First-principles data

## SrTe3O8 in P42/m
r²SCAN results
ρ_calc: 6.21 g/cm³
energy above the lowest-energy combination of other phases: -26 meV atom⁻¹
cohesive energy per atom: 4.15 eV per atom

## Cs5Ge2TeS6 in P21/c
r²SCAN results
ρ_calc: 3.60 g/cm³
energy above the lowest-energy combination of other phases: 11 meV atom⁻¹
cohesive energy per atom: 3.35 eV per atom

## CsNaVF₂Br₄ in I4̄m2
HSE06 results
ρ_calc: 3.418 g/cm³
mean NN distance: 2.503 Å
lattice constant a: 7.641 Å
lattice parameter c: 9.394 Å
average Na-site bond length (12 nearest neighbors): 3.678 Å

## a-Ga₂₄Ge₃₄Se₄₂ (at.%)
r2SCAN+rVV10 results
remark: a learned potential made the glass
density d: 4.94 g/cm³

## ZnIn₂P₄ in I4̄2d
r2SCAN+rVV10 results
ρ_calc: 4.30 g/cm³
cohesive energy per atom: 3.26 eV per atom

## Sc₃AlB₄ in P6̄m2
r²SCAN results
ρ_calc: 3.35 g/cm³
energy above the lowest-energy combination of other phases: 67 meV atom⁻¹
cohesive energy per atom: 5.79 eV per atom
DOS(EF): 0.52 per eV per atom

## ordered SnTe₀.₇₅Se₀.₂₅ in P2/c
r2SCAN+rVV10 results
ρ_calc: 6.39 g/cm³
energy above the lowest-energy combination of other phases: 22 meV atom⁻¹
cohesive energy per atom: 3.32 eV per atom
DOS(EF): 0.00 per eV per atom

## a-Si₂₃As₂₇Se₅₀ (at.%)
r2SCAN+rVV10 results
remark: a learned potential made the glass
volumetric mass density: 3.738 g/cm³
elastic modulus: 15.227 GPa
mean coordination number (MCN): 2.731
average bond length: 2.357 Å
per-atom formation energy: -0.231 eV per atom

## BiVO4 in C2/c
r²SCAN results
remark: elastically unstable
ρ_calc: 5.91 g/cm³
observed: density = 6.95 g/cm³ (clinobisvanite)

## Zr₆SnSi₂ in Pnnm
r²SCAN results
ρ_calc: 6.20 g/cm³
energy above the lowest-energy combination of other phases: 194 meV atom⁻¹
cohesive energy per atom: 5.75 eV per atom
DOS(EF): 0.86 per eV per atom

## a-(SiO₂)₀.₆₁₈(GeO₂)₀.₃₃₅(B₂O₃)₀.₀₄₇
r2SCAN+rVV10 results
remark: a learned potential made the glass
volumetric mass density: 2.716 g/cm³
elastic modulus: 55.754 GPa
average number of nearest neighbors per cation: 3.916
average bond length: 1.645 Å
per-atom formation energy: -2.514 eV per atom

## V₃OF₁₁ in P2₁
r2SCAN+U+rVV10 results
ρ_calc: 3.45 g/cm³

## amorphous In18Se82
r2SCAN+rVV10 results
remark: a learned potential made the glass
volumetric mass density: 4.790 g/cm³
elastic modulus: 19.403 GPa
mean coordination number (MCN): 2.743
average bond length: 2.555 Å
per-atom formation energy: -0.184 eV per atom

## ordered GeTe₀.₂S₁.₈ in P4̄
r²SCAN results
ρ_calc: 3.38 g/cm³
energy above the lowest-energy combination of other phases: 21 meV atom⁻¹
cohesive energy per atom: 3.56 eV per atom

## Ba2RhGe in R3m
r2SCAN+rVV10 results
ρ_calc: 5.17 g/cm³

## amorphous P15Ge5Te47S33
r2SCAN+rVV10 results
remark: a learned potential made the glass; the alloy has partly unmixed
density d: 4.24 g/cm³

## As₃Se₂ in R3̄m
vdW-DF-cx results
ρ_calc: 6.10 g/cm³
energy above the lowest-energy combination of other phases: 123 meV atom⁻¹
DOS(EF): 0.63 per eV per atom

## BaY₂NiO₅ in Immm
r²SCAN results
ρ_calc: 6.15 g/cm³
energy above the lowest-energy combination of other phases: 12 meV atom⁻¹
cohesive energy per atom: 6.29 eV per atom

## La5AgAl2 in I4/mcm
r²SCAN results
ρ_calc: 5.68 g/cm³

## Au₅Al₂Bi in Immm
r²SCAN results
remark: elastically unstable
ρ_calc: 13.2 g/cm³

## Sr₂Ca₂Zn in I4/mmm
r²SCAN results
ρ_calc: 2.67 g/cm³

## CuAgAu2 in P4/mmm
r²SCAN results
ρ_calc: 14.72 g/cm³
energy above the lowest-energy combination of other phases: -2 meV atom⁻¹
cohesive energy per atom: 3.47 eV per atom
DOS(EF): 0.27 per eV per atom

## Rb2PtSe2 in Immm
r²SCAN results
ρ_calc: 5.899 g/cm³
mean NN distance: 2.892 Å
lattice constant a: 3.796 Å
b lattice parameter: 7.639 Å
lattice parameter c: 10.17 Å
average Se-site bond length (2 nearest neighbors): 2.498 Å

## Sr₃NiIrO₆ in R3̄c
r²SCAN results
ρ_calc: 6.84 g/cm³
energy above the lowest-energy combination of other phases: 7 meV atom⁻¹
cohesive energy per atom: 5.25 eV per atom

## ordered In₀.₂₅Al₀.₇₅As in Pmn2₁
r²SCAN results
ρ_calc: 4.26 g/cm³
energy above the lowest-energy combination of other phases: 8 meV atom⁻¹
cohesive energy per atom: 3.64 eV per atom

## Li₂ZnBe₂O₄ in Cm
r²SCAN results
ρ_calc: 2.84 g/cm³
cohesive energy per atom: 4.84 eV per atom

## Sr₂SnS₄ in Ama2
r2SCAN+rVV10 results
ρ_calc: 3.75 g/cm³
energy above the lowest-energy combination of other phases: 20 meV atom⁻¹
cohesive energy per atom: 4.46 eV per atom
observed: Sr2SnS4 (orthorhombic): density = 3.76 g/cm³ (calculated from X-ray cell)

## Mg₃La₃NiPd₂ in P6̄2m
r²SCAN results
ρ_calc: 5.972 g/cm³
mean NN distance: 2.920 Å
lattice constant a: 7.690 Å
lattice parameter c: 4.132 Å
average Ni-site bond length (9 nearest neighbors): 2.867 Å

## Sc₂Zn₃Si in Fmmm
r²SCAN results
ρ_calc: 5.19 g/cm³

## CoF₃ (cobalt(III) fluoride) in Pm3̄m
PBEsol results
ρ_calc: 3.658 g/cm³
mean NN distance: 1.874 Å
lattice constant a: 3.747 Å
average Co-site bond length (6 nearest neighbors): 1.874 Å
observed: CoF3 (phase not stated): density = 3.88 g/cm³ (hexagonal crystals)

## B₂AsP in I4̄2d
r²SCAN results
ρ_calc: 4.19 g/cm³
energy above the lowest-energy combination of other phases: 17 meV atom⁻¹
cohesive energy per atom: 4.95 eV per atom

## Ba2Ti2Te5 in P212121
r²SCAN results
ρ_calc: 5.37 g/cm³
energy above the lowest-energy combination of other phases: 46 meV atom⁻¹
cohesive energy per atom: 4.13 eV per atom